Simulation summary

r2SCAN predicts that YZrP (yttrium zirconium phosphide) [I4/mmm] has an energy above the convex hull of 73 meV/atom, a cohesive energy of 5.58 eV/atom, an electronic DOS g(EF) of 0.68 per eV per atom, a band-structure Sommerfeld coefficient γ_band of 4.80 mJ/(mol K²) and a D_calc of 5.58 g cm⁻³. r2SCAN gives the Pd₇Ga₃-based alloy with site fractions of 7/14 Fe on the Pd sublattice and 1/6 Bi on the Ga sublattice (remark: it fails the test of stability) a volume change on formation from the elements of -10.1 %, a formation enthalpy of -0.225 eV/atom and an energy above competing phases of 0.17 eV/atom. r2SCAN predicts that Co3Pt [P4/mmm] has an energy above the convex hull of 89 meV/atom, a cohesive energy of 4.99 eV/atom, an electronic DOS g(EF) of 0.75 per eV per atom, a band-structure Sommerfeld coefficient γ_band of 7.08 mJ/(mol K²), a D_calc of 12.71 g cm⁻³ and a spin-orbit-corrected formation energy per atom of -0.024 eV/atom. r2SCAN predicts that SrRh [Pnma] has an energy above the convex hull of 2 meV/atom, a cohesive energy of 3.86 eV/atom, an electronic DOS g(EF) of 0.46 per eV per atom, a band-structure Sommerfeld coefficient γ_band of 2.14 mJ/(mol K²) and a D_calc of 5.77 g cm⁻³. r2SCAN gives Mg₃Ir₃Zn₂B (magnesium iridium zinc boride) [P6̄2m] an energy above the convex hull of 29 meV/atom, a cohesive energy of 4.41 eV/atom, an electronic DOS g(EF) of 0.17 per eV per atom, a band-structure Sommerfeld coefficient γ_band of 3.60 mJ/(mol K²), a D_calc of 10.7 g cm⁻³ and a spin-orbit-corrected formation energy per atom of -0.432 eV/atom. r2SCAN+rVV10 predicts that TaSeS [R3m] has an energy above the convex hull of 7 meV/atom, an electronic DOS g(EF) of 0.53 per eV per atom, a band-structure Sommerfeld coefficient γ_band of 3.75 mJ/(mol K²), a D_calc of 7.68 g cm⁻³ and a spin-orbit-corrected formation energy per atom of -1.067 eV/atom. In experiments on TiSi2 (face-centred orthorhombic, Fddd), the Sommerfeld coefficient is 3.36 mJ/(mol K²) (single crystal, low-temperature heat capacity). PBEsol+DMFT gives C49 titanium disilicide (TiSi2) an electronic specific heat coefficient of 1.815 mJ/(mol K²). a learned potential, harmonic, on a structure that the potential relaxed and DFT didn't predicts that TaVW₅Re intermetallic [R3m] has an edge ratio ν_high/ν_low of the lowest-lying vibrational band gap predicted by an ML potential (1 for a gapless spectrum) of 1.21, a MLIP zero-point energy E_ZPE of 32.6 meV/atom and a vibrational entropy at 298 K from a machine-learning potential of 248.8 J/(mol K). r2SCAN+U gives CuEuP₂O₇ [P1̄] an energy above the convex hull of 0.0 meV/atom, an electronic DOS g(EF) of 0.64 per eV per atom, a band-structure Sommerfeld coefficient γ_band of 16.6 mJ/(mol K²) and a D_calc of 5.04 g cm⁻³. r2SCAN, harmonic predicts that CoNi₄Be₈ intermetallic [C2/m] has a r2SCAN phonon entropy Sph(298 K) of 203 J/(mol K), a r2SCAN wavenumber of the highest optical mode at Γ excluding the non-analytical term of 630 cm⁻¹, a r²SCAN minimum phonon frequency (negative if imaginary, otherwise set to 0) of 0 cm⁻¹, a lowest zone-centre optical mode frequency calculated with r2SCAN (negative if imaginary) of 162 cm⁻¹, an average phonon frequency (r2SCAN) of 389 cm⁻¹ and a r2SCAN ZPE of 72.4 meV/atom. PBEsol+DMFT gives Zr₂CoAs₂ (zirconium cobalt arsenide) [P6₃/mmc] an electronic specific heat coefficient of 20.410 mJ/(mol K²). r2SCAN predicts that La₂FeRhSi₂ (lanthanum iron rhodium silicide) [P4̄m2] has an energy above the convex hull of 74 meV/atom, a cohesive energy of 5.27 eV/atom, an electronic DOS g(EF) of 0.77 per eV per atom, a band-structure Sommerfeld coefficient γ_band of 10.80 mJ/(mol K²) and a D_calc of 6.48 g cm⁻³. r2SCAN gives La₂PdGa₃Al₄ intermetallic [P4̄m2] an energy above the convex hull of 58 meV/atom, a cohesive energy of 4.14 eV/atom, an electronic DOS g(EF) of 0.34 per eV per atom, a band-structure Sommerfeld coefficient γ_band of 8.1 mJ/(mol K²) and a D_calc of 5.79 g cm⁻³. r2SCAN predicts that ErPdGa₂ intermetallic [Cmcm] has an energy above the convex hull of 0.0 meV/atom, an electronic DOS g(EF) of 0.36 per eV per atom, a band-structure Sommerfeld coefficient γ_band of 3.40 mJ/(mol K²) and a D_calc of 9.57 g cm⁻³. r2SCAN gives K₂GdF₅ (potassium gadolinium fluoride) [Pnma] a 50 K vibrational entropy of 22.4 J/(mol K), a 100 K vibrational entropy of 75.2 J/(mol K), a 200 K vibrational entropy of 169.6 J/(mol K), a 298 K vibrational entropy of 239.2 J/(mol K), a 600 K vibrational entropy of 371.2 J/(mol K) and a 1000 K vibrational entropy of 471.2 J/(mol K). PBEsol+DMFT predicts that Ni₂Co₃In₃ intermetallic [P6̄2m] (with the lattice vectors of Pd₂Co₃In₃) has an electronic specific heat coefficient of 241.84 mJ/(mol K²).